Crystal & Space group & Method & Density of states within about 0.2 eV of the Fermi energy [states/eV per atom] \\
\hline
B2 AuZn & Pm-3m & r2SCAN & 0.209 \\